Calculated properties

We ran r2SCAN on Pt₃In₂ (space group #194) (-3% [11̄00] uniaxial strain) and found that its mean atomic volume is 18.7 Å^3/atom. When BaSrBi₂O₆ (space group #4) is calculated with r2SCAN, the mean atomic volume is 16.1 Å^3/atom. We ran PBEsol+D3(BJ) on Cs₂AlH₅ (space group #123) and found that its mean atomic volume is 17.9 Å^3/atom. When Sb2In2Se3Te3 (space group R3m) is calculated with rev-vdW-DF2, the mean atomic volume is 29.0 Å^3/atom.